[DFT-PBEsol] ScAuGe [P63mc]: cell volume V = 109.2 Å³, number of atoms in the cell = 6
[DFT (r2SCAN)] ordered PbS0.5Se0.5 [P-4m2]: conventional cell volume = 303.5 Å³, number of atoms in the cell = 8, volume per atom = 37.94 Å³
[rVV10] Sb8Te5S7 [Pm]: volume of the unit cell (20 atoms) = 603.5 Å³
[DFT (r2SCAN)] BaZnSe2 [Pnma]: volume of the conventional unit cell = 473.1 Å³, number of formula units Z = 4